Simulation summary

Mg<sub>3</sub>Pt<sub>4</sub>Si<sub>2</sub> [C2/m] was studied in r²SCAN, where its C<sub>abs</sub>/V of a small sphere in water (400–700 nm) equals 20 μm²/μm³ and its C<sub>abs</sub>/V of a small sphere in water (700–1350 nm) equals 4.2 μm²/μm³. Within r²SCAN, inverse Heusler Mn<sub>2</sub>CoGe (ε<sub>biax</sub> = -1.5% in the (001) plane) (remark: doubtful: the run may have ended in a false, metastable or unconverged electronic or spin state) is found to have a ⟨σ<sub>∥</sub>⟩ (tension positive) of -0.113 GPa. Within r2SCAN+U and HSE06, Ni<sub>2</sub>FeO<sub>2</sub>(BO<sub>3</sub>) [Pbam] is found to have a maximum polar LO phonon wavenumber of 1338 cm^-1. Within r2SCAN+rVV10, Li<sub>2</sub>SrPaBr<sub>8</sub> [P-1] is found to have a m(Pa) of 0.97 μB. Sr<sub>2</sub>MgNpS<sub>5</sub> [Cmc2<sub>1</sub>] was studied in r²SCAN, where its electric field gradient V<sub>zz</sub> at Mg equals 2.23 ×10²¹ V/m², its η<sub>Q</sub>(Mg) equals 0.46, its unsigned quadrupole coupling constant (QCC) of Mg equals 10.7 MHz and its position of the highest-frequency peak in the magnesium NQR spectrum equals 3.10 MHz. Cu<sub>2</sub>CrSiS<sub>4</sub> [I-42m] was studied in r²SCAN, where its average spin moment m<sub>s</sub> per Cr site including the moments it induces equals 4 μB. Within r2SCAN+rVV10, LaPdBi2 [P4/nmm] is found to have a mean net atomic charge of La from Bader analysis of 1.49 e, a mean net atomic charge of Pd from Bader analysis of -0.64 e and a mean net atomic charge of Bi from Bader analysis of -0.43 e. Within r2SCAN+rVV10 shifted to the HSE06 gap, CeLaCs2S4 [P2/m] is found to have a photon energy at which the direct absorption coefficient reaches 1 μm⁻¹ of 3.14 eV, a calculated onset–gap separation (E<sub>onset</sub> − E<sub>gap</sub>) of 0.25 eV, a photon energy at which the direct absorption coefficient reaches 10 μm⁻¹ of 5.24 eV, a direct optical absorption coefficient α at λ = 589 nm of 0.00 per μm and a η<sub>max</sub> of an ideal 0.5 μm thick solar cell (direct transitions only) of 3.0 %. Ag<sub>2</sub>SbBr<sub>6</sub> [Pnnm] was studied in r2SCAN+rVV10, where its nearest-neighbour Sb–Br distance equals 2.75 Å and its nearest-neighbour Ag–Br distance equals 2.77 Å. Within r2SCAN+rVV10, Rb2Ga2Se3 [C2/m] is found to have an electron effective mass for density of states calculations of 0.29 m₀, an electron effective density of states (Nc) at 300 K of 3.9e+18 per cm³, a splitting between the lowest and second-lowest conduction bands of 1.35 eV, an effective hole mass of 0.72 m₀, a density-of-states mass m<sub>d</sub>* for holes of 1.1 m₀ and an effective valence band density of states (300 K) of 2.8e+19 per cm³. C<sub>22</sub>H<sub>28</sub>N<sub>2</sub>NiO<sub>10</sub> [P-1] was studied in r2SCAN+rVV10 shifted to the HSE06 gap, where its n(589 nm) at 50° from c equals 1.50, its n(589 nm) at 27° from the b axis equals 1.83 and its n(589 nm) at 40° from c equals 2.00. Within r²SCAN, Ta5NbSn2 [P-4m2] is found to have a Ta 5d electron count per atom (filled states) of 4.1, a mean energy of the filled tantalum 5d states measured from the Fermi level of -1.88 eV, a Nb 4d electron count per atom (filled states) of 4.4, a mean energy of the filled niobium 4d states measured from the Fermi level of -1.85 eV, a Sn 5s electron count per atom (filled states) of 1.2 and a mean energy of the filled tin 5s states measured from the Fermi level of -8.56 eV. Within r2SCAN+rVV10, Cs<sub>2</sub>Hg<sub>3</sub>I<sub>8</sub> [Cm] is found to have a m* of holes at 5° from the normal to (100) of 0.64 m₀, an effective hole mass along a direction tilted 5° from the c axis of 2.0 m₀ and a m<sub>h</sub>* along b of 2.9 m₀. Mg<sub>4</sub>Pt<sub>3</sub>AuGa<sub>2</sub> [C2] was studied in optB88-vdW (remark: doubtful: it includes the strain energy of another functional's geometry), where its E<sub>f</sub> equals -0.7 eV atom⁻¹. C<sub>10</sub>H<sub>26</sub>O<sub>6</sub>P<sub>2</sub>Sn [P-1] was studied in r2SCAN and r2SCAN+rVV10, where its maximum polar LO phonon wavenumber equals 3129 cm^-1. WPd<sub>3</sub> [I4/mmm] (+2% strain along [110], no Poisson relaxation) was studied in WC, where its calculated bandgap energy equals 0.0 eV. Within r²SCAN, TiCoIrAl [F-43m] is found to have an unscreened free-carrier plasma energy ħω_p of 3.25 eV, a lowest plasmon energy of 19.65 eV, a solar absorptance of an opaque sample of 53 %, a light transmittance τ<sub>v</sub> of a 10 nm layer of 25 % and an avg. Im ε<sub>inter</sub> for λ from 800 to 2500 nm of 16. A neutral Au-on-Cu antisite defect in CuAuSn [F-43m] (vs. pure elements, 24 atoms/cell) was studied in r²SCAN, where its energy of formation equals 0.0 eV. Within GGA-PBEsol, Sc2NbB6 [P6/mmm] (+3.6% shear strain between [11-20] and [1-100]) is found to have a DOS within ~0.2 eV of E<sub>F</sub> of 0.182 states/eV per atom, an energy relative to the unstrained structure of 10.18 meV/atom and a τ<sub>shear</sub> of 9.697 GPa. Within r²SCAN, CaPd<sub>4</sub>Si<sub>2</sub> [P4<sub>2</sub>/mnm] is found to have a phonon energy at 50% accumulation of the 77 K electrical resistivity of 12 meV. Within the study of a defect in HSE06 (with r2SCAN's lattice and size correction), interstitial H in wurtzite BAs [P63mc] is found to have an E<sub>C</sub> − E<sub>D</sub> (HSE06) of 1.37 eV, a HSE06 defect acceptor level above the VBM of 0.54 eV, a deepest defect level from the nearest band edge (HSE06) of 0.54 eV and an E<sub>f</sub>(H_i⁺, E<sub>F</sub> = E<sub>VBM</sub>) from HSE06 referenced to H<sub>2</sub>(g) of 2.66 eV. a Cu<sub>2</sub>SiSe<sub>3</sub>(110) slab [Cc] was studied in r²SCAN, where its γ<sub>surf</sub> equals 0.4 J m-2. Within r2SCAN+rVV10, NbW<sub>2</sub>MoS<sub>8</sub> [Pmm2] is found to have an unscreened free-carrier plasma energy ħω_p of 1.68 eV, a lowest of the three principal unscreened plasma energies of 0.92 eV, a lowest plasmon energy of 9.21 eV, an interband threshold energy E<sub>ib</sub> of 0.35 eV, a solar absorptance of an opaque sample of 68 % and a light transmittance τ<sub>v</sub> of a 10 nm layer of 50 %. Within HISS, scandium niobate (ScNbO<sub>4</sub>) [Pnc2] (remark: doubtful) is found to have a hole effective mass (harmonic mean over directions) of 3.259 m₀.